formula, space group, method, unit cell volume (18 atoms) [Å³]
monoclinic SnGe2O6, C2, DFT (PBEsol), 264.5